Simulation summary

According to PET-OMat-S (machine-learned potential), Cu2SnS2Se (Cmc21) has a shear modulus (Hill average) of 23.51 GPa, a Young's modulus (Hill average) of 62.51 GPa, a Poisson's ratio (Hill average) of 0.329, a longitudinal speed of sound in a polycrystal of 4.302 km/s, a transverse speed of sound in a polycrystal of 2.170 km/s and an elastic Debye temperature of 260.3 K.
According to PET-OMAD-S (machine-learned potential), ScAl3B8 (P6/mmm) has a shear modulus (Hill average) of 120.8 GPa, a Young's modulus (Hill average) of 296.3 GPa, an elastic constant C11 of 517.4 GPa, an elastic constant C12 of 95.41 GPa, an elastic constant C13 of 10.85 GPa and an elastic constant C33 of 391.0 GPa.
According to GGA-PBEsol, ordered MnSe0.2Te0.8 (I-4m2) (on the lattice of Cd5SeTe4) has a shear modulus (Hill average) of 13.28 GPa, a Young's modulus (Hill average) of 34.30 GPa, an elastic constant C11 of 47.39 GPa, an elastic constant C12 of 13.45 GPa, an elastic constant C13 of 21.50 GPa and an elastic constant C33 of 39.12 GPa.
At the PET-OMAD-S (machine-learned potential) level, ordered K2S0.5Se0.5 (R-3m) shows a shear modulus (Hill average) of 9.65 GPa, a Young's modulus (Hill average) of 24.56 GPa, an elastic constant C11 of 30.24 GPa, an elastic constant C12 of 11.66 GPa, an elastic constant C13 of 12.05 GPa and an elastic constant C33 of 29.64 GPa.
According to PET-OMat-S (machine-learned potential), AgAu2BaGa (I-4m2) has a shear modulus (Hill average) of 11.31 GPa, a Young's modulus (Hill average) of 31.82 GPa, an elastic constant C11 of 69.83 GPa, an elastic constant C12 of 43.93 GPa, an elastic constant C13 of 54.02 GPa and an elastic constant C33 of 73.34 GPa.
According to PET-OMat-S (machine-learned potential), ordered Mg0.25Hg0.5Zn0.25S (R3m) has a shear modulus (Hill average) of 19.84 GPa, a Young's modulus (Hill average) of 53.10 GPa, an elastic constant C11 of 85.06 GPa, an elastic constant C12 of 40.34 GPa, an elastic constant C13 of 36.07 GPa and an elastic constant C33 of 97.08 GPa.
At the PET-OMat-S (machine-learned potential) level, In2SbSe (R-3m) shows a shear modulus (Hill average) of 14.40 GPa, a Young's modulus (Hill average) of 39.31 GPa, an elastic constant C11 of 64.69 GPa, an elastic constant C12 of 37.00 GPa, an elastic constant C13 of 42.02 GPa and an elastic constant C33 of 64.00 GPa.
According to MACE-MPA-0+D3(BJ) (machine-learned potential), AlGaS2Se (Cmc2_1) has a shear modulus (Hill average) of 24.11 GPa, a Young's modulus (Hill average) of 60.56 GPa and a Poisson's ratio (Hill average) of 0.256.
At the PET-OMat-S (machine-learned potential) level, RuNiAgAl2 (I4mm) shows a shear modulus (Hill average) of 68.01 GPa, a Young's modulus (Hill average) of 175.8 GPa, an elastic constant C11 of 222.0 GPa, an elastic constant C12 of 112.7 GPa, an elastic constant C13 of 106.4 GPa and an elastic constant C33 of 185.0 GPa.
At the PET-OMAD-S+D3(BJ) (machine-learned potential) level, Cs3RbPd2Se4 (C2) shows a shear modulus (Hill average) of 14.76 GPa, a Young's modulus (Hill average) of 38.66 GPa, a highest zone-centre vibration of the computed cell of 240.6 cm⁻¹, a Poisson's ratio (Hill average) of 0.309, a longitudinal speed of sound in a polycrystal of 3.019 km/s and a transverse speed of sound in a polycrystal of 1.587 km/s.
At the PET-OMAD-S (machine-learned potential) level, RbLuSe2 (R-3m) shows a shear modulus (Hill average) of 25.04 GPa, a Young's modulus (Hill average) of 61.40 GPa, an elastic constant C11 of 66.26 GPa, an elastic constant C12 of 18.89 GPa, an elastic constant C13 of 22.12 GPa and an elastic constant C33 of 79.14 GPa.
According to SevenNet-0 (machine-learned potential), AuInTi (Cmcm) has a shear modulus (Hill average) of 19.93 GPa, a Young's modulus (Hill average) of 56.66 GPa, a Poisson's ratio (Hill average) of 0.422, a longitudinal speed of sound in a polycrystal of 3.702 km/s, a transverse speed of sound in a polycrystal of 1.361 km/s and an elastic Debye temperature of 173.9 K.
At the WC level, AgSr4 (Pm-3m) shows a shear modulus (Hill average) of 10.61 GPa, an elastic constant C44 of 8.30 GPa and a transverse speed of sound in a polycrystal of 1.743 km/s.
According to PET-OMat-S (machine-learned potential), Hf4InN2Pt (P-6m2) has a shear modulus (Hill average) of 76.89 GPa, a Young's modulus (Hill average) of 198.8 GPa, an elastic constant C11 of 248.5 GPa, an elastic constant C12 of 106.6 GPa, an elastic constant C13 of 116.1 GPa and an elastic constant C33 of 262.5 GPa.
According to PET-OMat-S (machine-learned potential), ordered In0.125Ga0.875Sb (Fmm2) has a shear modulus (Hill average) of 26.05 GPa, a Young's modulus (Hill average) of 64.52 GPa, a Poisson's ratio (Hill average) of 0.238 and a Vickers hardness (empirical estimate) of 3.934 GPa.
According to MACE-MPA-0 (machine-learned potential), Pd2PtSc3 (P4/mmm) has a shear modulus (Hill average) of 36.36 GPa, a Young's modulus (Hill average) of 98.22 GPa, an elastic constant C11 of 145.2 GPa, an elastic constant C12 of 92.20 GPa, an elastic constant C13 of 92.66 GPa and an elastic constant C33 of 141.1 GPa.